Task: estimate the PBEsol+DMFT result for cubic Cr<sub>6</sub>AlP (chromium aluminum phosphide) in Pm-3, No. 200.
Answer: electronic specific-heat coefficient γ 13.672 mJ/(mol K²)

Task: estimate the r²SCAN result for tetragonal SnGe<sub>3</sub> (tin germanide) in P-4m2, No. 115.
Answer: vibrational entropy at 50 K 17.6 J/(mol K), vibrational entropy at 100 K 49.6 J/(mol K), vibrational entropy at 200 K 102.0 J/(mol K), vibrational entropy at 298 K 138.4 J/(mol K), vibrational entropy at 600 K 205.6 J/(mol K) and vibrational entropy at 1000 K 256.0 J/(mol K)

Q: What does r²SCAN give for BaNpO4(OH)·H2O in P-1?
A: The vibrational entropy at 50 K is 25 J/(mol K), the vibrational entropy at 100 K is 74 J/(mol K), the vibrational entropy at 200 K is 158 J/(mol K), the vibrational entropy at 298 K is 226 J/(mol K), the vibrational entropy at 600 K is 370 J/(mol K) and the vibrational entropy at 1000 K is 488 J/(mol K).

Q: What does PBEsol+DMFT give for tetragonal Pt<sub>3</sub>Ni intermetallic in I4/mmm, No. 139?
A: The electronic specific-heat coefficient γ is 23.668 mJ/(mol K²).

Task: estimate the r²SCAN result for tetragonal URhGa<sub>5</sub> intermetallic in P4/mmm, No. 123.
Answer: energy above the convex hull 0.0 meV/atom, energy of cohesion 4.13 eV atom⁻¹, electronic DOS g(E<sub>F</sub>) 0.38 per eV per atom, bare Sommerfeld coefficient 6.30 mJ/(mol K²), volumetric mass density 9.05 g/cc and formation energy with SOC -0.543 eV atom⁻¹

Task: estimate the PBEsol+DMFT result for β-MoGe<sub>2</sub> in I4/mmm, No. 139 (uniaxially strained by -1.5% along [100]).
Answer: electronic specific-heat coefficient γ 1.695 mJ/(mol K²)

Q: What does r²SCAN give for orthorhombic Ba<sub>2</sub>ZnGa<sub>3</sub> intermetallic in Fmmm, No. 69?
A: The energy above the convex hull is 27 meV/atom, the energy of cohesion is 2.81 eV atom⁻¹, the electronic DOS g(E<sub>F</sub>) is 0.63 per eV per atom, the bare Sommerfeld coefficient is 8.88 mJ/(mol K²) and the volumetric mass density is 5.29 g/cc.

Task: estimate the PBEsol+DMFT at 600 K with a fixed double counting result for Ni4As3SeS4 in R3.
Answer: percentage of magnetic-ion-derived states at the poorer edge of the DMFT gap E<sub>g</sub>, reported as 0 if E<sub>g</sub> is zero or set by a wide band 0.00 % and electronic heat capacity coefficient by DMFT 24.5 mJ/(mol K²)